rhombohedral GaBi5F6 (R32, No. 155) / HSE / calculated lowest direct bandgap: 1.55 eV